Calculated properties

Compound, Symmetry, Functional, Remark, ω_max(Γ) [1/cm]
MnPtGeO6, "P-31c, No. 163", r2SCAN+U, without LO-TO splitting, 690